Q: What does HSE06+SOC give for CB electrons in Ag2BeSiSe4 (I-4, No. 82)?
A: The highest power factor over relaxation time (300 K) is 1.7 ×10¹⁰ W/(m K² s), the highest power factor over relaxation time (600 K) is 6.3 ×10¹⁰ W/(m K² s) and the highest power factor over relaxation time (900 K) is 16 ×10¹⁰ W/(m K² s).

Task: estimate the r²SCAN+SOC result for holes in BaLaCuS3 (Pnma) (remark: The undoped crystal's own electrons and holes change the coefficient by 10 μV/K or more up to 10¹⁸ per cm³ at 900 K, and the second set's often at heavier doping and lower temperature too. Those values hang on the gap, and on giving electrons and holes the same relaxation time. r2SCAN usually makes a gap too narrow).
Answer: highest power factor over relaxation time (300 K) 9.0 ×10¹⁰ W/(m K² s), highest power factor over relaxation time (600 K) 19 ×10¹⁰ W/(m K² s) and highest power factor over relaxation time (900 K) 26 ×10¹⁰ W/(m K² s)

Task: estimate the r²SCAN+SOC result for positive charge carriers (holes) in YNbPd2Sn2 (Pmn21, No. 31) (remark: The undoped crystal's own electrons and holes change the coefficient by 10 μV/K or more up to 10¹⁹ per cm³ at 600 K and up to 10²⁰ at 900 K, and the second set's often at heavier doping and lower temperature too. Those values, of which some even have their sign reversed, hang on the gap, and on giving electrons and holes the same relaxation time. HSE06 gives these bands a gap of 0.54 eV).
Answer: highest power factor over relaxation time (300 K) 8.1 ×10¹⁰ W/(m K² s), highest power factor over relaxation time (600 K) 25 ×10¹⁰ W/(m K² s) and highest power factor over relaxation time (900 K) 39 ×10¹⁰ W/(m K² s)

Q: What does r²SCAN+SOC give for CB electrons in Ba3P14 (P21/c, No. 14)?
A: The highest power factor over relaxation time (300 K) is 14 ×10¹⁰ W/(m K² s), the highest power factor over relaxation time (600 K) is 23 ×10¹⁰ W/(m K² s) and the highest power factor over relaxation time (900 K) is 27 ×10¹⁰ W/(m K² s).

Task: estimate the r²SCAN+SOC result for CB electrons in Sr2BiSbO6 (C2/m, No. 12).
Answer: highest power factor over relaxation time (with a coefficient of at least 100 microvolt per K, 300 K) 5.7 ×10¹⁰ W/(m K² s) and highest power factor over relaxation time (with a coefficient of at least 100 microvolt per K, 600 K) 27 ×10¹⁰ W/(m K² s)

Task: estimate the r²SCAN+SOC result for CB electrons in double perovskite NaBa2ReO6.
Answer: highest power factor over relaxation time (300 K) 13 ×10¹⁰ W/(m K² s), highest power factor over relaxation time (600 K) 29 ×10¹⁰ W/(m K² s) and highest power factor over relaxation time (900 K) 35 ×10¹⁰ W/(m K² s)

Q: What does r²SCAN+SOC give for electrons in Y3AlO6 (Cmc21)?
A: The highest power factor over relaxation time (300 K) is 12 ×10¹⁰ W/(m K² s), the highest power factor over relaxation time (600 K) is 22 ×10¹⁰ W/(m K² s) and the highest power factor over relaxation time (900 K) is 24 ×10¹⁰ W/(m K² s).

Task: estimate the r²SCAN+SOC result for positive charge carriers (holes) in RuPS (P21/c, No. 14) (remark: The undoped crystal's own electrons and holes change the coefficient by 10 μV/K or more up to 10¹⁸ per cm³ at 600 K and up to 10¹⁹ at 900 K, and the second set's often at heavier doping and lower temperature too. Those values hang on the gap, and on giving electrons and holes the same relaxation time. r2SCAN usually makes a gap too narrow. HSE06 gives these bands a gap of 1.23 eV).
Answer: highest power factor over relaxation time (300 K) 14 ×10¹⁰ W/(m K² s), highest power factor over relaxation time (600 K) 40 ×10¹⁰ W/(m K² s) and highest power factor over relaxation time (900 K) 60 ×10¹⁰ W/(m K² s)

Q: What does HSE06+SOC give for CB electrons in SrCaZnBi2 (Cmc21, No. 36)?
A: The highest power factor over relaxation time (300 K) is 2.6 ×10¹⁰ W/(m K² s), the highest power factor over relaxation time (600 K) is 9.0 ×10¹⁰ W/(m K² s) and the highest power factor over relaxation time (900 K) is 17 ×10¹⁰ W/(m K² s).

Q: What does r²SCAN+SOC give for CB electrons in HgZnSeS (R3m, No. 160) (remark: The undoped crystal's own electrons and holes change the coefficient by 10 μV/K or more up to 10¹⁸ per cm³ at 900 K, and the second set's often at heavier doping and lower temperature too. Those values hang on the gap, and on giving electrons and holes the same relaxation time. r2SCAN usually makes a gap too narrow. HSE06 gives these bands a gap of 1.18 eV)?
A: The highest power factor over relaxation time (300 K) is 1.0 ×10¹⁰ W/(m K² s), the highest power factor over relaxation time (600 K) is 2.9 ×10¹⁰ W/(m K² s) and the highest power factor over relaxation time (900 K) is 5.4 ×10¹⁰ W/(m K² s).

Task: estimate the HSE06+SOC result for CB electrons in Na2GeTeO6 (P-31c, No. 163).
Answer: highest power factor over relaxation time (300 K) 2.9 ×10¹⁰ W/(m K² s), highest power factor over relaxation time (600 K) 8.1 ×10¹⁰ W/(m K² s) and highest power factor over relaxation time (900 K) 14 ×10¹⁰ W/(m K² s)

Q: What does HSE06+SOC give for holes in rock-salt BaTe (Fm-3m)?
A: The highest power factor over relaxation time (with a coefficient of at least 100 microvolt per K, 600 K) is 21 ×10¹⁰ W/(m K² s).

Q: What does r²SCAN+SOC give for CB electrons in AgAl5Se8 (P-42m, No. 111)?
A: The highest power factor over relaxation time (with a coefficient of at least 100 microvolt per K, 300 K) is 5.7 ×10¹⁰ W/(m K² s) and the highest power factor over relaxation time (with a coefficient of at least 100 microvolt per K, 600 K) is 24 ×10¹⁰ W/(m K² s).

Q: What does r²SCAN+SOC give for positive charge carriers (holes) in Ba3Ge6O12N2 (P-3, No. 147)?
A: The highest power factor over relaxation time (300 K) is 10 ×10¹⁰ W/(m K² s), the highest power factor over relaxation time (600 K) is 13 ×10¹⁰ W/(m K² s) and the highest power factor over relaxation time (900 K) is 13 ×10¹⁰ W/(m K² s).

Task: estimate the r²SCAN+SOC result for holes in SrZnCl4 (I41/a).
Answer: highest power factor over relaxation time (300 K) 12 ×10¹⁰ W/(m K² s), highest power factor over relaxation time (600 K) 18 ×10¹⁰ W/(m K² s) and highest power factor over relaxation time (900 K) 18 ×10¹⁰ W/(m K² s)

Q: What does HSE06+SOC give for positive charge carriers (holes) in SrMg2CrN4 (Pmn21, No. 31)?
A: The highest power factor over relaxation time (300 K) is 12 ×10¹⁰ W/(m K² s), the highest power factor over relaxation time (600 K) is 32 ×10¹⁰ W/(m K² s) and the highest power factor over relaxation time (900 K) is 43 ×10¹⁰ W/(m K² s).

Task: estimate the r²SCAN+SOC result for CB electrons in TlTbSe2 (R-3m, No. 166).
Answer: highest power factor over relaxation time (300 K) 29 ×10¹⁰ W/(m K² s), highest power factor over relaxation time (600 K) 74 ×10¹⁰ W/(m K² s) and highest power factor over relaxation time (900 K) 110 ×10¹⁰ W/(m K² s)

Q: What does HSE06+SOC give for positive charge carriers (holes) in Ag3PSe4 (I-42m, No. 121)?
A: The highest power factor over relaxation time (300 K) is 38 ×10¹⁰ W/(m K² s), the highest power factor over relaxation time (600 K) is 69 ×10¹⁰ W/(m K² s) and the highest power factor over relaxation time (900 K) is 80 ×10¹⁰ W/(m K² s).

Task: estimate the HSE06+SOC result for CB electrons in SrCa3Hf4O12 (Pm, No. 6).
Answer: highest power factor over relaxation time (300 K) 7.7 ×10¹⁰ W/(m K² s), highest power factor over relaxation time (600 K) 28 ×10¹⁰ W/(m K² s) and highest power factor over relaxation time (900 K) 51 ×10¹⁰ W/(m K² s)

Task: estimate the r²SCAN+SOC result for holes in anorthite (CaAl2Si2O8) (P-1) (remark: The holes are so heavy that they may hop rather than move in bands, which the calculation assumes).
Answer: highest power factor over relaxation time (300 K) 4.5 ×10¹⁰ W/(m K² s), highest power factor over relaxation time (600 K) 6.0 ×10¹⁰ W/(m K² s) and highest power factor over relaxation time (900 K) 6.0 ×10¹⁰ W/(m K² s)

Task: estimate the HSE06+SOC result for positive charge carriers (holes) in InSbSe4 (P2/m, No. 10).
Answer: highest power factor over relaxation time (with a coefficient of at least 100 microvolt per K, 300 K) 8.6 ×10¹⁰ W/(m K² s)

Q: What does HSE06+SOC give for CB electrons in SrGa2SiO6 (C2/c, No. 15)?
A: The highest power factor over relaxation time (300 K) is 2.7 ×10¹⁰ W/(m K² s), the highest power factor over relaxation time (600 K) is 7.6 ×10¹⁰ W/(m K² s) and the highest power factor over relaxation time (900 K) is 14 ×10¹⁰ W/(m K² s).

Q: What does HSE06+SOC give for positive charge carriers (holes) in Ba2HfZrS6 (Fm-3m, No. 225)?
A: The highest power factor over relaxation time (300 K) is 24 ×10¹⁰ W/(m K² s), the highest power factor over relaxation time (600 K) is 56 ×10¹⁰ W/(m K² s) and the highest power factor over relaxation time (900 K) is 86 ×10¹⁰ W/(m K² s).

Task: estimate the HSE06+SOC result for CB electrons in ZnSb2F12 (P-1, No. 2).
Answer: highest power factor over relaxation time (300 K) 3.4 ×10¹⁰ W/(m K² s), highest power factor over relaxation time (600 K) 9.2 ×10¹⁰ W/(m K² s) and highest power factor over relaxation time (900 K) 16 ×10¹⁰ W/(m K² s)

Q: What does HSE06+SOC give for holes in Cd2SeS (P3m1)?
A: The highest power factor over relaxation time (with a coefficient of at least 100 microvolt per K, 300 K) is 4.5 ×10¹⁰ W/(m K² s).

Q: What does HSE06+SOC give for CB electrons in CuPt-ordered In0.5Ga0.5P (R3m, No. 160)?
A: The highest power factor over relaxation time (with a coefficient of at least 100 microvolt per K, 300 K) is 1.4 ×10¹⁰ W/(m K² s) and the highest power factor over relaxation time (with a coefficient of at least 100 microvolt per K, 600 K) is 4.4 ×10¹⁰ W/(m K² s).

Task: estimate the r²SCAN+SOC result for positive charge carriers (holes) in Hf2ZrSe6 (C2/m, No. 12) (remark: The undoped crystal's own electrons and holes change the coefficient by 10 μV/K or more up to 10¹⁸ per cm³ at 600 K and up to 10¹⁹ at 900 K, and the second set's often at heavier doping and lower temperature too. Those values hang on the gap, and on giving electrons and holes the same relaxation time. r2SCAN usually makes a gap too narrow. HSE06 gives these bands a gap of 0.77 eV).
Answer: highest power factor over relaxation time (with a coefficient of at least 100 microvolt per K, 300 K) 6.0 ×10¹⁰ W/(m K² s)

Q: What does r²SCAN+SOC give for holes in BaAuGa (P213) (remark: The undoped crystal's own electrons and holes change the coefficient by 10 μV/K or more up to 10²¹ per cm³ at 300 K, up to 10²¹ at 600 K and up to 10²¹ at 900 K, and the second set's often at heavier doping and lower temperature too. Those values hang on the overlap, and on giving electrons and holes the same relaxation time. r2SCAN can close a real gap. HSE06 gives these bands no gap)?
A: The highest power factor over relaxation time (300 K) is 2.9 ×10¹⁰ W/(m K² s), the highest power factor over relaxation time (600 K) is 9.8 ×10¹⁰ W/(m K² s) and the highest power factor over relaxation time (900 K) is 15 ×10¹⁰ W/(m K² s).

Task: estimate the HSE06+SOC result for holes in YBr3 (R-3).
Answer: highest power factor over relaxation time (300 K) 5.3 ×10¹⁰ W/(m K² s), highest power factor over relaxation time (600 K) 13 ×10¹⁰ W/(m K² s) and highest power factor over relaxation time (900 K) 18 ×10¹⁰ W/(m K² s)

Q: What does HSE06+SOC give for CB electrons in ordered Sn0.25Ge0.75O2 (Immm, No. 71)?
A: The highest power factor over relaxation time (300 K) is 2.1 ×10¹⁰ W/(m K² s), the highest power factor over relaxation time (600 K) is 5.8 ×10¹⁰ W/(m K² s) and the highest power factor over relaxation time (900 K) is 11 ×10¹⁰ W/(m K² s).

Q: What does HSE06+SOC give for CB electrons in Hg3SeS2 (Cmc21, No. 36)?
A: The highest power factor over relaxation time (with a coefficient of at least 100 microvolt per K, 600 K) is 1.9 ×10¹⁰ W/(m K² s) and the highest power factor over relaxation time (with a coefficient of at least 100 microvolt per K, 900 K) is 3.8 ×10¹⁰ W/(m K² s).

Task: estimate the HSE06+SOC result for positive charge carriers (holes) in LiHSO4 (P21/c, No. 14) (remark: The holes are so heavy that they may hop rather than move in bands, which the calculation assumes).
Answer: highest power factor over relaxation time (300 K) 12 ×10¹⁰ W/(m K² s), highest power factor over relaxation time (600 K) 13 ×10¹⁰ W/(m K² s) and highest power factor over relaxation time (900 K) 12 ×10¹⁰ W/(m K² s)